DFT results

We ran r2SCAN on orthorhombic CaCoSi2 in Cmcm and found that its total magnetic moment per formula unit is 0.00 μB.
When double perovskite NaLa2TaO6 is calculated with PBE, the total magnetic moment is 0.00 μB/formula unit.
We ran HSE06 on cubic CaY2O4 in Fd-3m and found that its total magnetic moment is 0.00 μB per formula unit.
When orthorhombic AgFe2OF5 in Pmma is calculated with r²SCAN+U, the magnetic moment per formula unit is 0.00 μB.
We ran PBEsol on hexagonal MnZn3 in P63/mmc and found that its total magnetic moment is 2.88 μB per formula unit.
We ran r2SCAN on tetragonal BeMn3Te4 in P-4m2 (remark: not the ground state) and found that its magnetic moment per formula unit is 15.00 μB.
We ran r2SCAN on orthorhombic ThOs2B2 in Fddd and found that its net magnetic moment is 0.00 μB/formula unit.
We ran HSE06 on Ga3AlP4 in I-42m and found that its magnetic moment is 0.00 μB per formula unit.
We ran r2SCAN on HoBeB4 in Cmmm (remark: 4f moments left out) and found that its magnetic moment is 0.00 μB per formula unit.
We ran PBE0 on orthorhombic Y3BO6 (yttrium oxyborate) in Cmc21 and found that its net moment is 0.00 μB/formula unit.
We ran r2SCAN on orthorhombic PaNbN2 in Pnma and found that its total spin moment is 0.00 μB/formula unit.
When rhombohedral Ni3TeO6 (nickel orthotellurate) in R3 is calculated with PBE0 (remark: other calculations of this phase find no net moment), the total spin moment per formula unit is 2.0 μB.
We ran r2SCAN on freboldite (cobalt(II) selenide) and found that its net magnetic moment is 1.41 μB/formula unit.
When rhombohedral NaEuS2 in R-3m is calculated with PBEsol, the total spin moment per formula unit is 6.0 μB.
We ran r2SCAN on rammelsbergite (NiAs2) in Pnnm and found that its net magnetic moment per formula unit is 0.00 μB.
When tetragonal Mg3CoV16O36 in I4 is calculated with r²SCAN+U, the total spin moment is 0.00 μB per formula unit.
We ran r²SCAN+rVV10 on hexagonal Zr3Se2S in P-62m and found that its total spin moment is 0.00 μB per formula unit.
When tetragonal Mn4Pt5 in I4/mmm is calculated with SOGGA11 (remark: other calculations of this phase find no net moment), the magnetic moment is 15.71 μB/formula unit.
When orthorhombic Mo3Co4Si5 in Pmm2 is calculated with r2SCAN, the magnetic moment is 0.00 μB/formula unit.
When francisite-type YCu3O2(SeO3)2Cl is calculated with r²SCAN+U, the total magnetic moment is 3.0 μB per formula unit.
When La3PtSi3 in Imm2 is calculated with r²SCAN+rVV10, the net moment is 0.00 μB/formula unit.
We ran rev-vdW-DF2 on hexagonal Nb2AuAl3 in P63/mmc and found that its net magnetic moment is 0.00 μB/formula unit.
We ran r2SCAN on orthorhombic FeCo14Zn in Amm2 and found that its magnetic moment is 27.71 μB per formula unit.
When MgAu4Sn5 in R3m is calculated with r2SCAN, the total spin moment is 0.00 μB per formula unit.
When tetragonal TlAlTe2 in I4/mcm is calculated with PBE, the magnetic moment is 0.00 μB/formula unit.
When hexagonal LuZn3 in P63/mmc is calculated with r2SCAN, the total magnetic moment is 0.00 μB/formula unit.
We ran r2SCAN on tetragonal ErTaO4 (erbium tantalate) in I41/a (remark: 4f moments left out) and found that its net magnetic moment is 0.00 μB/formula unit.
When Ag3VSe4 in Ima2 is calculated with HSE06, the net magnetic moment is 0.42 μB per formula unit.
We ran optB86b-vdW on triclinic (H3O)Cl·H2O in P1 and found that its net magnetic moment is 0.00 μB/formula unit.
When orthorhombic IrTe2Br in Pmma is calculated with r²SCAN+rVV10, the total spin moment is 0.00 μB per formula unit.
We ran r²SCAN+U+rVV10 on K3Mn2SnBr9 in P-3m1 and found that its net magnetic moment is 0.00 μB per formula unit.
We ran r2SCAN on tetragonal TaPdAg in P4/nmm and found that its total spin moment is 0.00 μB/formula unit.